DFT results

- Zr3W2Al3B (P63/mcm): a learned potential, quasi-harmonic to first order, at constant pressure, on a structure that the potential relaxed and DFT didn't constant-pressure heat capacity at 300 K from a machine-learning potential 198.0 J/(mol K)